Computed values

We ran DFT (PBEsol) on the (110) surface of TiPdZnAl in F-43m (6.5 Å film) and found that its work function φ is 4.50 eV.
When the (100) surface of CsCl-type ZrCo (outermost layer half a plane of Zr, subsurface Co) is calculated with r2SCAN meta-GGA, the work function φ is 3.16 eV.